compound & symmetry & system & method & result \\
\hline
Zr3RhPd2Zn3 & P-62m & - & r2SCAN & absolute value of the nuclear quadrupole coupling constant of zinc 7.56 MHz; highest ν_NQR(Zn) 2.27 MHz \\
Si2BP & I-42d & (102) facet, slab: large & the study of adsorption in HSE06 (starting from r²SCAN's structures) & E_ads(O) from HSE06 -1.15 eV \\